Calculated properties

Pd2AuF6 (C2/m, No. 12) | r²SCAN+rVV10 and HSE06 | high-frequency dielectric constant ε_∞: 3.46 | ionic permittivity: 1.35 | refractive index (RI): 1.86 | birefringence: 0.382 | reflectance R (hν < E_g): 0.090 | electronic polarizability: 14.8 Å³ per formula unit